r2SCAN+U run on monoclinic PuCeK2O4 in P2/m finished: closest Pu–O contact distance = 2.39 Å, closest Ce–O contact distance = 2.42 Å, closest K–O contact distance = 2.82 Å